Simulation summary

orthorhombic Cs4Sr2Cl4IBr3 (Amm2)
functional: DD-RSH-CAM
theoretical VBM–CBM gap: 7.0 eV

rhombohedral AlB4As5 (R3m)
functional: PBEsol+D4
theoretical VBM–CBM gap: 0.0 eV

FeSbTe (P2/m)
functional: HSE
theoretical VBM–CBM gap: 0.0 eV

tetragonal Li2HgBr4 (I-4)
functional: HISS
theoretical VBM–CBM gap: 4.2 eV